Calculated properties

Li₂MoO₃(TeO₃) (P2₁/c) by BEEF-vdW => lattice constant a 5.435 angstrom, length of lattice vector b 13.471 angstrom, c 8.556 angstrom, β 124.40 °
silver aluminum oxide (AgAlO₂) (Pna2₁), copper on the aluminum site (Cu(Al)), site fraction 1/8 by HSE06 => lattice constant a 5.448 angstrom, length of lattice vector b 6.947 angstrom, c 5.468 angstrom, average bond length at the dopant site (4 nearest neighbors) 1.865 angstrom, relative variation of the volume per atom 0.658 %